wurtzite GaN [P63mc]
functional: vdW-DF2
volume of the conventional unit cell (4 atoms): 50.42 Å³